DFT results

formula & symmetry & system & theory & remark & electron work function [eV] \\
\hline
Ba2EuReO6 & Fm-3m & (111) surface, ending in half a plane of Eu over Ba & r2SCAN & - & 1.9 \\
BaPd₄Al₂Si₂ & P4/mmm & (201) surface plane & r2SCAN & - & 3.6 \\
MgCr₂V₂Se₈ & Imm2 & (110) surface plane & r2SCAN & - & 5.7 \\
Zr₄Zn₂O & Fd3̄m & (100) surface plane & r2SCAN & - & 3.8 \\
Ti₄ZnGa₅ & P4/m & (130) surface plane & r2SCAN & - & 4.1 \\
C14 Laves phase ScTc2 & P63/mmc & (10-12) surface & r2SCAN & - & 3.7 \\
inverse perovskite Lu₃InN & - & (110) surface plane & r2SCAN & - & 3.0 \\
SrPtCuGa₂ & P4/nmm & (001) surface plane, top layer Sr, then Pt & r2SCAN & - & 2.1 \\
ZnMnScS4 & Imma & (011) surface, ending in half a plane of Mn over Zn & r2SCAN & - & 4.9 \\
Rh3Sn4 & C2/m & (100) surface, 12.5 Å film & r2SCAN & - & 4.3 \\
Nb₄ZnSi & P4/mcc & (211) surface plane & r2SCAN & - & 4.2 \\
Rh₂VSn & I4/mmm & (101) surface plane, top layer V, then Rh & r2SCAN & - & 3.4 \\
V₂Ru₃Zn & P4/mmm & (001) surface plane, top layer Zn, then Ru & r2SCAN & - & 3.6 \\
Zr3O2 & R-3c & (10-11) surface & r2SCAN & - & 2.9 \\
CuSbSe & Pnma & (011) surface plane & r²SCAN+rVV10 & - & 4.9 \\
Mn₂Pt₆Ni & Fmmm & (001) surface plane, 11.6 Å film & r2SCAN & not the ground state; doubtful & 5.1 \\